We ran DFT (r2SCAN) on Mn$_{2}$Fe$_{2}$AlB$_{4}$ (101) (space group Immm) and found that its surface energy σ is 2.21 J m⁻². When Mg$_{4}$Co$_{5}$Ru$_{3}$ (space group P-6m2) (double counting: fixed, bands: pbesol, kelvin: 600) is calculated with PBEsol+DMFT at 600 K with a fixed double counting, the magnetic-ion contribution to the states at the poorer edge of the DMFT gap (0 if there is no gap or a wide band sets it) is 0.00 %. We ran hybrid DFT (HSE06) on ordered Mg$_{0.125}$Zn$_{0.875}$O (space group P3m1) and found that its calculated band gap is 2.82 eV. We ran DFT (r2SCAN) on CrMn2GaC (space group P4/mmm) and found that its Fermi-level density of states is 0.38 per eV per atom.